Calculated properties

- AuZr4As (space group P4/mcc, tetragonal): r²SCAN absorptive part of the interband relative permittivity at 3 eV 11, absorptive part of the interband relative permittivity at 5 eV 8.1
- CuBaAs (space group P6_3/mmc, hexagonal): G0W0@r2SCAN inelastic lifetime τ of 2 eV electrons in the G0W0 approximation 8.3 fs, electron inelastic mean free path λ at 2 eV in the G0W0 approximation 4.1 nm, electron inelastic mean free path λ at 5 eV in the G0W0 approximation 1.6 nm, G0W0 hole lifetime at 2 eV 8.5 fs, inelastic scattering length of holes at 2 eV in the G0W0 approximation 2.8 nm
- Ga4NP2Bi (space group Pmm2, orthorhombic): r2SCAN+rVV10 (remark: doubtful: it includes the strain energy of another functional's geometry) formation enthalpy -0.1 eV/atom
- Zn2CdHgS3Se (space group Pm): vdW-DF3-opt2 m_e* 0.07 m0
- NiV2O6 (space group Amm2): r2SCAN+U shifted to the HSE06 gap static index of refraction (electronic only) 2.04, high-frequency dielectric constant 4.15, index of refraction n for 589 nm light 2.12, optical anisotropy Δn in the long-wavelength limit 0.134, double refraction for 589 nm light 0.132, constringence 17
- Nb4BaO6(001) slab (space group P4/mmm, tetragonal), terminated by 2 O over Nb: r²SCAN vacuum work function 3.1 eV
- AlMoTi2 (space group P4/mmm, tetragonal): r²SCAN nearest-neighbour bond length d(Ti–Mo) 2.70 Å, nearest-neighbour bond length d(Ti–Al) 2.81 Å
- zinc-blende ZnS (space group F-43m, cubic), n-type carriers: HSE06 + spin-orbit coupling absolute Seebeck coefficient S(T = 900 K) at doping level N = 1e+20 cm⁻³ -89 uV/K
- CdAg2SiTe2Se2 (space group C2, monoclinic): HSE06+D3 volume 27 Å^3/atom
- Cr4MgSe8 (space group F-43m, cubic): r²SCAN vibrational Helmholtz free energy at 50 K 30 meV/atom, vibrational Helmholtz free energy at 100 K 26 meV/atom, vibrational Helmholtz free energy at 200 K 7 meV/atom, vibrational Helmholtz free energy at 298 K -24 meV/atom, vibrational Helmholtz free energy at 600 K -160 meV/atom, vibrational Helmholtz free energy at 1000 K -400 meV/atom
- Ga2SiSe (space group I-42d, tetragonal), Va_Se defect: r2SCAN with HSE06 band edges (remark: further charges may be stable) full width at half maximum of the emission band at room temperature for electron capture at charge +2 0.25 eV
- ordered Sr0.5Ca0.5O (space group P4/mmm, tetragonal): r²SCAN calculated density 4.25 g/cc, ΔE vs. competing phases 54 meV/atom, cohesive energy of the solid 5.43 eV/atom
- Mo4La3O16F (space group P-1, triclinic), Zr_La defect, Wyckoff site 2i, x = 0.22, y = 0.72, z = 0.38: r2SCAN with HSE06 band edges (remark: further charges may be stable) transition level ε(0/+) measured from the VBM 3.79 eV, transition level ε(0/+) measured down from the CBM 1.30 eV
- Sc2Na2TeS6 (space group C2/m, monoclinic): r2SCAN shifted to the HSE06 gap static index of refraction (electronic only) 2.68, high-frequency dielectric constant 7.18, index of refraction n for 589 nm light 3.01, optical anisotropy Δn in the long-wavelength limit 0.370, double refraction for 589 nm light 0.582, constringence 5.1
- SiSb (space group C2/m): r2SCAN+rVV10 closest Si–Si contact distance 2.33 Å, nearest-neighbour bond length d(Si–Sb) 2.59 Å
- MnCd2Se3 (space group Cc, monoclinic): r2SCAN+rVV10 formation enthalpy -0.8 eV/atom
- VLaN3 (space group P1, triclinic): r²SCAN number of 2p electrons per nitrogen atom in filled states 3.8, normalized first moment of the occupied N 2p projected density of states about the VBM -3.24 eV
- GaCuTeSe (space group Cc, monoclinic), at a temperature of 600 K: r2SCAN+rVV10 lattice thermal conductivity 4.0 W/mK, phonon thermal conductivity of the isotopically pure crystal 4.0 W/mK, lattice thermal conductivity at a crystallite size of 100 nm 2.3 W/mK, thermal diffusivity due to phonons 2.3 mm²/s, C_V/V 1.70 MJ/(m³ K), heat-capacity-weighted anharmonic phonon linewidth as a percentage of frequency 3.9
- AuCoO2 (space group R-3m, rhombohedral), at a temperature of 300 K: r2SCAN+U phonon thermal conductivity in the a direction inside one 100 nm grain 47 W/mK, single-grain lattice thermal conductivity κ_l (b axis, 100 nm grain) 47 W/mK, κ_L ∥ c (within one 100 nm grain) 16 W/mK
- Na2Mn(SO4)2·2H2O (space group P2_1/c, monoclinic): r2SCAN+U (remark: without LO-TO splitting) top zone-centre optical mode 3401 cm-1
- SnSc2Te4 (space group C2/m, monoclinic), n-type carriers: r2SCAN + spin-orbit coupling (remark: The undoped crystal's own electrons and holes change the coefficient by 10 μV/K or more up to 10¹⁹ per cm³ at 300 K, up to 10²⁰ at 600 K and up to 10²⁰ at 900 K, and the second set's often at heavier doping and lower temperature too. Those values hang on the gap, and on giving electrons and holes the same relaxation time. r2SCAN usually makes a gap too narrow. HSE06 gives these bands a gap of 0.27 eV) maximum PF/τ at room temperature 13 ×10¹⁰ W/(m K² s), maximum PF/τ at 600 K 33 ×10¹⁰ W/(m K² s), maximum PF/τ at 900 K 47 ×10¹⁰ W/(m K² s)
- UTl2Sb2S6 (space group P-1, triclinic): HSE computed band gap 2.2 eV
- Au3Sc2Y (space group P4/mmm, tetragonal): r²SCAN (remark: metallic, and in good metals electrons carry most of the heat) Pugh ratio (K/G) 2.88, compressional wave velocity 3.91 km/s, speed of sound (transverse waves) 1.91 km/s, average elastic wave velocity v_m 2.14 km/s, Debye temperature 233 K, κ_ph,min 0.57 W/mK
- AgAlPbSe4 (space group I-4): GGA-PBEsol volume 27 Å^3/atom